Simulation summary

[r²SCAN] RaNb2Xe5F22 in Fmmm, #69: mean Bader charge (Ra) = 1.85 e, mean Bader charge (Nb) = 3.16 e, mean Bader charge (Xe) = 1.26 e, mean Bader charge (F) = -0.66 e